Within DFT (r2SCAN), LaAgZn11 (C2/m, #12) is found to have an elastic stiffness C11 of 138 GPa, an elastic stiffness C12 of 59.3 GPa, an elastic stiffness C13 of 59.9 GPa, an elastic stiffness C22 of 148 GPa, an elastic stiffness C23 of 61.6 GPa and an elastic stiffness C33 of 151 GPa.